1. Ga4V2Zn [I4/mmm]: r²SCAN+rVV10 cell volume (Z = 2) 212.0 Å³, volume per atom 15.15 Å³
2. SrBaH2Cl2 [P4/nmm]: HSE06 hybrid DFT unit cell volume 259.2 Å³, number of formula units Z 2
3. Ru2SrGe2 [I4/mmm]: DFT (PBEsol) cell volume 187.5 Å³, number of atoms in the cell 10
4. face-centered cubic Sb: PET-OMAD-S (machine-learned potential) unit-cell volume 104.7 Å³, number of atoms in the cell 4, volume per atom 26.18 Å³
5. ZrSe2 [I41/amd]: PBE+D3(BJ) cell volume V 303.5 Å³, number of atoms in the cell 12
6. Ag2NiTi2 [I4/mmm]: r2SCAN meta-GGA cell volume V (10 atoms) 156.4 Å³, volume per atom 15.64 Å³
7. Sn2CuAu [Imm2]: DFT (PBEsol) cell volume (Z = 4) 327.2 Å³
8. NiCo4RuTi4 [P4/mmm]: DFT (PBEsol) unit cell volume 123.9 Å³, number of atoms in the cell 10